Calculations on triclinic Ru-Ag-Cu compound Ru₃Ag₂Cu₂ (P-1) with r²SCAN yield a density of states within about 0.4 eV of the Fermi level of 0.876 states/eV per atom.

With r2SCAN+SOC, we obtain for rhombohedral Pt-Pd-Bi compound PtPd₃Bi₈ (R-3) a density of states within about 0.4 eV of the Fermi level of 0.442 states/eV per atom.

With HSE, we obtain for tetragonal Cu-Pd-Au-Sn compound Cu₂PdAuSn₂ (P4/nmm) a density of states within about 0.4 eV of the Fermi level of 0.272 states/eV per atom.

Calculations on Mn substituting for Nb (5-fold site) in γ-Nb4N3 (I4/mmm) (1 in 20) with r2SCAN+rVV10 yield a density of states within about 0.4 eV of the Fermi level of 0.389 states/eV per atom, a spin polarisation near the Fermi level of 1.33 %, a net spin moment of the cell of 3.765 μB and a largest spin moment on one atom of 3.863 μB.

Calculations on trigonal S₄Se₄TaV₃ (P3m1) with r2SCAN+D3(BJ) yield a density of states within about 0.4 eV of the Fermi level of 0.301 states/eV per atom, a spin polarisation near the Fermi level of 3.47 % and a largest spin moment on one atom of 1.075 μB.

With HISS, we obtain for Br substituting for Se (site 1 of 3) in TaSn2S3Se3 (P3m1) (8.33% Br) a density of states within about 0.4 eV of the Fermi level of 0.278 states/eV per atom.

With GGA-PBEsol, we obtain for orthorhombic Ag-Pd-Al compound Ag₂Pd₂Al₃ (Imm2) a density of states within about 0.4 eV of the Fermi level of 0.313 states/eV per atom and a highest zone-centre vibration of the computed cell of 315.6 cm⁻¹.

Calculations on a neutral V_{Au} center (next to 3 Au, 3 In and 5 Ni) in trigonal Pd-Ni-Au-In compound PdNi₃Au₃In₃ (P3m1) (periodic cell with 30 atoms) with optB88-vdW yield a density of states within about 0.4 eV of the Fermi level of 0.599 states/eV per atom.

With rev-vdW-DF2, we obtain for As2WTe3 (P-3m1) (on the lattice of As2SbTe3) a density of states within about 0.4 eV of the Fermi level of 0.700 states/eV per atom.

Calculations on a neutral V_{Bi} center (12-fold site) in monoclinic Y-Au-Bi compound YAuBi₂ (C2/m) (periodic cell with 32 atoms) with GGA-PBEsol yield a density of states within about 0.4 eV of the Fermi level of 0.430 states/eV per atom.

With rSCAN, we obtain for BaAu2Al2 (P4/nmm) a density of states within about 0.4 eV of the Fermi level of 0.547 states/eV per atom.

Calculations on trigonal zirconium niobium aluminum carbide (Zr₃NbAl₂C₂) (P-3m1) (ordered, space group P-3m1, 0% unlike pairs) with GGA-PBEsol yield a density of states within about 0.4 eV of the Fermi level of 0.425 states/eV per atom and an energy relative to the P3m1 order of 8.746 meV/atom.

With HISS, we obtain for a P_{As} center in tetragonal barium niobium nickel arsenide (BaNbNiAs₂) (I-4m2) (1 out of 10) a density of states within about 0.4 eV of the Fermi level of 0.479 states/eV per atom.

Calculations on an Al_{Ga} center (12-fold site) in tetragonal Ca-Pt-Ga compound CaPtGa₅ (P4/mmm) (1 out of 20) with r2SCAN+SOC yield a density of states within about 0.4 eV of the Fermi level of 0.280 states/eV per atom.

With r²SCAN, we obtain for Zn substituting for Mg (site 1 of 2) in SrMg2Rh (R3m) (1 in 16) a density of states within about 0.4 eV of the Fermi level of 0.467 states/eV per atom.

With GGA-PBEsol, we obtain for a neutral V_{Pt} center in cubic Rh-Pt compound Rh₃Pt (Pm-3m) (periodic cell with 32 atoms) a density of states within about 0.4 eV of the Fermi level of 1.489 states/eV per atom.

Calculations on monoclinic Ca-Ag compound Ca₅Ag (C2/m) with MS-PBEl yield a density of states within about 0.4 eV of the Fermi level of 1.007 states/eV per atom.

Calculations on tetragonal calcium indium gallium nitride (Ca₂InGaN₂) (P4mm) with vdW-DF-C09 yield a density of states within about 0.4 eV of the Fermi level of 0.104 states/eV per atom.

With HISS, we obtain for rhombohedral Hf-Rh compound HfRh₃ (R-3m) a density of states within about 0.4 eV of the Fermi level of 0.493 states/eV per atom.

Calculations on Mg substituting for Ag in Au6AgSn5 (Pm) (1 in 4) with SOGGA yield a density of states within about 0.4 eV of the Fermi level of 0.369 states/eV per atom.

With LDA, we obtain for a La_{Mo} center (12-fold site) in tetragonal molybdenum boride (Mo₃B₂) (P4/mbm) (1 out of 18) a density of states within about 0.4 eV of the Fermi level of 0.572 states/eV per atom.

With HSE06+D3(BJ), we obtain for trigonal S₅TaTe₃W₃ (P3m1) (-2.25% (0001) biaxial strain) a density of states within about 0.4 eV of the Fermi level of 0.165 states/eV per atom.

With LDA, we obtain for monoclinic Ag-Ru-Rh-Co compound AgRuRh₂Co₂ (Pm) (superlattice period 2 + 2) a density of states within about 0.4 eV of the Fermi level of 1.373 states/eV per atom, a spin polarisation near the Fermi level of -10.27 % and a largest spin moment on one atom of 1.520 μB.

Calculations on AuZn2 (C2/m) with HSE yield a density of states within about 0.4 eV of the Fermi level of 0.214 states/eV per atom.